Calculated properties

We ran r2SCAN+rVV10 on TiBr3 [R-3] (remark: other calculations of this phase find no net moment) and found that its total spin moment is 1.0 μB/formula unit.
We ran r²SCAN on DyCd2 [P6/mmm] (remark: other calculations of this phase find no net moment) and found that its net moment is 4.70 μB/formula unit.
When Mg5Zr3 [P4/mmm] is calculated with r²SCAN, the magnetic moment per formula unit is 0.00 μB.
When VOF [P2/m] is calculated with r2SCAN+U, the total magnetic moment per formula unit is 0.00 μB.